First-principles data

r²SCAN predicts that the sodium ytterbium fluoride NaYbF4 in P1 has an other spins edge below the valence band top of 0.98 eV and an other spins edge above the conduction band bottom of 5.86 eV.
r²SCAN gives the U-Ni-Ru-Pt compound UNiRuPt in Pmmm an interband ε2 (0.5 eV) of 38, an interband ε2 (0.75 eV) of 37, an interband ε2 (1 eV) of 36, an interband ε2 (1.25 eV) of 37, an interband ε2 (1.5 eV) of 29 and an interband ε2 (2 eV) of 30.
r2SCAN+U predicts that Tl2NpI2Br4 in C2/m has a site moments (Np) of 3.02 μB, a site moments (I) of -0.04 μB and a site moments (Br) of -0.03 μB.
r2SCAN+rVV10 gives ZnInGaTe3S in P1 a field gradient Vzz (S) of -9.55 ×10²¹ V/m², a field gradient's asymmetry (S) of 0.47, a quadrupole coupling size (S) of 16.0 MHz and a highest NQR line (S) of 8.31 MHz.
r²SCAN predicts that Y5Si2B8 in P4/mbm has a bulk modulus of 129 GPa.
r2SCAN+rVV10 predicts that P63/mmc CuAlO2(10-10) on Pm-3m SrTiO3(100) has a work of separation of 0.91 J/m², a shortest distance across of 1.95 Å and an interface dipole of 0.67 eV.
r²SCAN predicts that the rubidium protactinium tantalum oxide Rb2PaTaO6 in P4mm has an energy above hull of 12 meV/atom, a cohesive energy of 6.38 eV/atom, a density of 7.40 g/cm³ and a formation energy with spin-orbit coupling of -3.101 eV/atom.
PBEsol predicts that the indium gallium aluminum phosphide InGa4Al2P7 in R3m has a hole mass (harmonic mean over directions) of 0.333 m_e.
r2SCAN+U+rVV10 predicts that vanadium oxymonochloride in Pmmn has a shear modulus of 29 GPa and a Young's modulus of 72 GPa.
r2SCAN+rVV10 predicts that the iridium vanadium telluride IrV3Te8 in C2/m has a states at the Fermi level of 0.37 per eV per atom.
HSE06 gives the tungsten molybdenum oxide WMoO6 in R3m (-0.5% (0001) biaxial strain) a mean electron effective mass of 0.81 m_e.
r2SCAN+U+rVV10 gives the cesium manganese gold chloride Cs2MnAuCl6 in I4/mmm an electron density of states mass of 1.9 m_e, an effective density of conduction states at 300 K of 6.7e+19 per cm³, a distance to the next conduction band of its spin of 2.90 eV, a distance to the conduction bottom of the other spin of 2.02 eV, a hole mass of 0.60 m_e and a hole density of states mass of 1.1 m_e.
r²SCAN gives the La-Ti-Ni compound LaTi2Ni2 in I4/mmm a reflectance (450 nm) of 50 %, a reflectance (550 nm) of 52 %, a reflectance (633 nm) of 56 % and a reflectance (650 nm) of 56 %.
r²SCAN gives Nd6Mg23C in Fm-3m a field gradient Vzz (C) of 0.00 ×10²¹ V/m².
r²SCAN gives the (01-12) surface of Mg2Ni3Rh in R-3m (ending in 2 Ni over Mg) a work function of 4.3 eV.
r²SCAN predicts that the Sc-Ni-Cu compound Sc2Ni9Cu in P4/mmm has a plasma frequency of 3.60 eV, a rms Fermi velocity of 2.59 ×10⁵ m/s, a resistivity times mean free path of 12.8 ×10⁻¹⁶ Ω m², a lowest plasma frequency of 2.52 eV, a highest plasma frequency of 4.03 eV and a resistivity times mean free path along best axis of 10.3 ×10⁻¹⁶ Ω m².
r²SCAN gives the barium aluminum oxide BaAl4O7 in Pnma (T/K = 300) a cubic forces at classical thermal displacements percent of harmonic of 15, a four phonon percent of heat carrying phonons scattering of 11 and a tunnelling percent of conductivity of 32.
r²SCAN gives Tm2O3 in Ia-3 (at 600 K) a frequency below which heat is carried in 100 nm grains (50%) of 62 cm-1 and a frequency below which heat is carried in 100 nm grains (90%) of 142 cm-1.
r²SCAN predicts that the calcium neptunium sulfide CaNpS3 in Pnma has a magnetisation of 0.31 T.
r²SCAN predicts that the (110) surface of β-MgMoO4 in C2/m has a surface ionization energy of 7.2 eV.
r2SCAN+rVV10 shifted to the HSE06 gap gives the gold tin fluoride AuSnF6 in P-1 an onset of direct absorption at 1 per μm of 3.17 eV, a calculated onset above band gap of 0.05 eV, an onset of direct absorption at 10 per μm of 3.18 eV, a direct absorption at 589 nm of 0.00 per μm and an efficiency of an ideal solar cell 0.5 μm thick by direct absorption of 1.6 %.
PBEsol gives a Na substitutional on vanadium in zircon-type lutetium vanadate (1/6 substitution) a substitution energy of 13.4 eV.
r²SCAN gives the Dy-Co-Ga compound Dy2Co3Ga9 in Cmcm a plasma frequency of 2.90 eV, a rms Fermi velocity of 3.75 ×10⁵ m/s, a resistivity times mean free path of 23.5 ×10⁻¹⁶ Ω m², a lowest plasma frequency of 2.23 eV, a highest plasma frequency of 3.25 eV and a resistivity times mean free path along best axis of 19.1 ×10⁻¹⁶ Ω m².
r²SCAN predicts that the thallium oxide Tl3O4 in Fd-3m has a colour CIELAB (L*) of 42, a colour CIELAB (a*) of -6, a colour CIELAB (b*) of -17 and a colour CIELAB (C*) of 18.